Task: estimate the HISS result for BaCoAsO6 (P312).
Answer: unit cell volume (Z = 1) 117.8 Å³

Q: What does rVV10 give for Sn3As2P (C2/m)?
A: The unit-cell volume (24 atoms) is 684.1 Å³ and the volume per atom is 28.50 Å³.

Task: estimate the r2SCAN result for wurtzite aluminum monophosphide (P6_3mc).
Answer: unit-cell volume 82.26 Å³ and number of atoms in the cell 4

Task: estimate the PBEsol result for Li3Cl2I (I4/mmm).
Answer: unit cell volume (12 atoms) 239.3 Å³

Q: What does PET-OMat-S (machine-learned potential) give for tungsten mononitride (P6_3mc)?
A: The conventional cell volume (Z = 2) is 47.79 Å³ and the volume per atom is 11.95 Å³.

Task: estimate the SevenNet-0 (machine-learned potential) result for TiAl2 (P2_1/m).
Answer: cell volume V 96.37 Å³ and number of atoms in the cell 6

Q: What does HSE06 give for Ta4CoNi3Si4 (Pmm2)?
A: The unit cell volume is 178.6 Å³ and the number of atoms in the cell is 12.

Q: What does MACE-MPA-0 (machine-learned potential) give for BaPbHfNbO6 (P4/nmm)?
A: The unit cell volume is 288.9 Å³, the number of atoms in the cell is 20 and the volume per atom is 14.45 Å³.